First-principles data

ordered Sc<sub>0.75</sub>Al<sub>0.25</sub>N [Pm-3m, cubic], -2.25% uniaxial strain along [001], other dimensions held by B3LYP → computed direct band gap 1.794 eV
YInO<sub>3</sub> [Pnma, orthorhombic], p-type transport by HSE06 + SOC → Seebeck coefficient (1e+18 cm⁻³ doping, 900 K) 742 μV K⁻¹, Seebeck coefficient (1e+19 cm⁻³ doping, 900 K) 544 μV K⁻¹, Seebeck coefficient (1e+20 cm⁻³ doping, 900 K) 349 μV K⁻¹, Seebeck coefficient (1e+21 cm⁻³ doping, 900 K) 178 μV K⁻¹
ordered Mg<sub>0.5</sub>Zn<sub>1.5</sub>Rh [P2<sub>1</sub>/m, monoclinic] by DFT (r2SCAN) → 11 component of the elastic stiffness tensor in Voigt notation 216 GPa, 12 component of the elastic stiffness tensor in Voigt notation 125 GPa, 13 component of the elastic stiffness tensor in Voigt notation 79.7 GPa, 22 component of the elastic stiffness tensor in Voigt notation 189 GPa, 23 component of the elastic stiffness tensor in Voigt notation 96.2 GPa, 33 component of the elastic stiffness tensor in Voigt notation 226 GPa
alpha-Ti<sub>3</sub>AlC<sub>2</sub>, Pb<sub>Ti</sub> center (6-fold site), 1 in 24 by r2SCAN+SOC → electronic DOS in a window of about ±0.4 eV centered on the Fermi energy 0.285 states/eV per atom